Simulation summary

CsRu(NH3)6(ClO4)2Cl2 in No. 148 was studied in r2SCAN+rVV10, where its N 2p orbital occupancy per atom equals 4.3, its occupied N 2p band center relative to the valence band maximum equals -6.40 eV, its H 1s orbital occupancy per atom equals 0.4, its occupied H 1s band center relative to the valence band maximum equals -7.47 eV, its Cl 3p orbital occupancy per atom equals 3.5 and its occupied Cl 3p band center relative to the valence band maximum equals -2.86 eV. Within BEEF-vdW, Bi2CuO4 in P4/ncc (remark: not the ground state; doubtful: it includes the strain energy of another functional's geometry) is found to have an enthalpy of formation of -1.08 eV per atom.